| compound | symmetry | case | method | remark | result |
|---|---|---|---|---|---|
| tetragonal Hf$_{3}$Ge$_{2}$ | No. 127 | substitutional tantalum impurity at the hafnium site (6-fold site), 4.17% Ta-doped | DFT (r2SCAN) | - | DOS within ~0.4 eV of E$_{F}$ 0.581 states/eV per atom |
| orthorhombic ordered VW$_{0.5}$Mo$_{0.5}$S$_{4}$ | No. 44 | - | r2SCAN+D3(BJ) | - | DOS within ~0.4 eV of E$_{F}$ 0.174 states/eV per atom; spin polarisation of the electronic states near the Fermi level -57.14 %; maximum spin magnetic moment on a single atom 1.000 μB |
| trigonal Al$_{6}$Cu$_{2}$NiPt | No. 156 | - | DFT (r2SCAN) | - | DOS within ~0.4 eV of E$_{F}$ 0.185 states/eV per atom |
| hcp Ru | P63/mmc | neutral Ru interstitial, 36-atom cell | DFT (PBEsol) | - | DOS within ~0.4 eV of E$_{F}$ 0.827 states/eV per atom |
| tetragonal Sn$_{3}$Pd$_{12}$Mo | No. 123 | substitutional gallium impurity at the tin site (site 1 of 2), 1 out of 6 | MS0 | - | DOS within ~0.4 eV of E$_{F}$ 0.427 states/eV per atom; spin polarisation of the electronic states near the Fermi level 19.66 %; M$_{tot}$ per cell 2.147 μB; maximum spin magnetic moment on a single atom 0.942 μB |
| orthorhombic Al$_{7}$AgCa$_{2}$ | No. 21 | substitutional zinc impurity at the aluminum site (site 4 of 5), 1 out of 21 | EV93 | - | DOS within ~0.4 eV of E$_{F}$ 0.281 states/eV per atom |
| cubic RuLu | No. 221 | - | rSCAN | - | DOS within ~0.4 eV of E$_{F}$ 0.896 states/eV per atom |
| Nb5W4Al | P4/mmm | - | hybrid DFT (HSE06) | - | DOS within ~0.4 eV of E$_{F}$ 0.472 states/eV per atom |
| trigonal V$_{2}$Nb$_{3}$C$_{2}$N$_{3}$ | No. 156 | neutral niobium-site vacancy (site 3 of 3), periodic cell with 40 atoms | DFT (LDA) | - | DOS within ~0.4 eV of E$_{F}$ 0.466 states/eV per atom |
| hexagonal CoRuTa | No. 194 | - | AM05 | - | DOS within ~0.4 eV of E$_{F}$ 0.697 states/eV per atom |
| monoclinic InAu$_{3}$Pd | No. 15 | substitutional mercury impurity at the indium site, 1 out of 6 | optPBE-vdW | - | DOS within ~0.4 eV of E$_{F}$ 0.298 states/eV per atom |
| trigonal ordered TiSe$_{0.5}$S$_{0.5}$ | No. 164 | m/n superlattice, m = 4, n = 4 | N12 | - | DOS within ~0.4 eV of E$_{F}$ 0.579 states/eV per atom |
| tetragonal ordered Hf$_{0.5}$Zr$_{0.5}$In$_{3}$ | No. 107 | m/n superlattice, m = 1, n = 1 | TM | - | DOS within ~0.4 eV of E$_{F}$ 0.315 states/eV per atom |
| tetragonal AlCoIrMn | No. 93 | - | GAM | - | DOS within ~0.4 eV of E$_{F}$ 0.871 states/eV per atom; spin polarisation of the electronic states near the Fermi level -8.00 %; maximum spin magnetic moment on a single atom 3.575 μB |
| ScMnGe | P-62m | - | optB88-vdW | - | DOS within ~0.4 eV of E$_{F}$ 0.939 states/eV per atom; spin polarisation of the electronic states near the Fermi level -29.27 %; maximum spin magnetic moment on a single atom 2.728 μB |
| Cu2GeS4Zn | No. 40 | - | OFR2 | - | DOS within ~0.4 eV of E$_{F}$ 0.319 states/eV per atom |
| tetragonal Sn$_{2}$Pd$_{4}$Ca | No. 140 | - | hybrid DFT (HSE06) | - | DOS within ~0.4 eV of E$_{F}$ 0.319 states/eV per atom |
| tetragonal CoRh$_{5}$Mg$_{2}$B$_{2}$ | No. 127 | neutral antisite boron on the rhodium sublattice (14-fold site), periodic cell with 40 atoms | DFT (r2SCAN) | - | DOS within ~0.4 eV of E$_{F}$ 0.398 states/eV per atom; spin polarisation of the electronic states near the Fermi level -17.91 %; M$_{tot}$ per cell 10.56 μB; maximum spin magnetic moment on a single atom 2.308 μB |
| trigonal ordered Mg$_{0.5}$Zn$_{1.5}$Y | No. 164 | substitutional strontium impurity at the yttrium site (site 3 of 3), 1 out of 12 | DFT (PBEsol) | - | DOS within ~0.4 eV of E$_{F}$ 0.523 states/eV per atom |
| rhombohedral InHf$_{2}$N | No. 160 | - | DFT (PBEsol) | - | DOS within ~0.4 eV of E$_{F}$ 0.361 states/eV per atom |
| rhombohedral In$_{2}$Ti$_{2}$N | No. 166 | - | DFT (PBEsol) | - | DOS within ~0.4 eV of E$_{F}$ 0.522 states/eV per atom |
| orthorhombic FeV$_{11}$ | No. 71 | - | DFT (r2SCAN) | - | DOS within ~0.4 eV of E$_{F}$ 1.314 states/eV per atom |
| trigonal InAu$_{2}$PdAg | No. 156 | with the lattice vectors of CoPdAu$_{2}$In | DFT (LDA) | - | DOS within ~0.4 eV of E$_{F}$ 0.323 states/eV per atom |
| monoclinic ordered Ta$_{0.4}$Nb$_{0.6}$Ru | No. 10 | substitutional titanium impurity at the tantalum site, 1 out of 6 | optB88-vdW | - | DOS within ~0.4 eV of E$_{F}$ 0.641 states/eV per atom |
| B2 rhodium aluminide | - | - | HSEsol | - | DOS within ~0.4 eV of E$_{F}$ 0.211 states/eV per atom |
| monoclinic In$_{2}$B$_{5}$N$_{4}$As$_{3}$ | No. 8 | - | DFT (r2SCAN) | - | DOS within ~0.4 eV of E$_{F}$ 0.167 states/eV per atom |
| trigonal sodium titanium disulfide (NaTiS$_{2}$) | No. 164 | - | r2SCAN+rVV10 | - | DOS within ~0.4 eV of E$_{F}$ 0.552 states/eV per atom |
| orthorhombic PdSi$_{2}$ | No. 58 | - | DFT (r2SCAN) | doubtful: the k-mesh, or the interpolation on it, may be too coarse | DOS within ~0.4 eV of E$_{F}$ 0.305 states/eV per atom |
| tetragonal CuBaSi | No. 129 | - | WC | - | DOS within ~0.4 eV of E$_{F}$ 0.559 states/eV per atom |
| tetragonal Al$_{3}$PdAg$_{3}$ | No. 107 | - | DFT (PBEsol) | - | DOS within ~0.4 eV of E$_{F}$ 0.280 states/eV per atom; maximum phonon frequency at Γ (simulation cell) 317.1 cm⁻¹ |
| orthorhombic SnPtCo$_{2}$Ge | No. 38 | under 6 GPa | DFT (r2SCAN) | - | DOS within ~0.4 eV of E$_{F}$ 0.677 states/eV per atom; maximum spin magnetic moment on a single atom 1.544 μB |
| trigonal Al$_{5}$Ga$_{3}$N$_{7}$As | No. 156 | - | DFT (LDA) | - | DOS within ~0.4 eV of E$_{F}$ 0.084 states/eV per atom |